{"formula": "SnNbMg14", "sg": "Amm2", "xc": "r²SCAN", "magnetic moment [μB per formula unit]": 0.00}
{"formula": "fluorite-type Sn2Pt", "xc": "PBE", "magnetic moment [μB per formula unit]": 0.00}
{"formula": "BaTi(PO4)2", "sg": "C2/m", "xc": "r²SCAN", "magnetic moment [μB per formula unit]": 0.00}
{"formula": "(SF6)(F2)", "sg": "R-3", "xc": "r2SCAN+rVV10", "magnetic moment [μB per formula unit]": 0.00}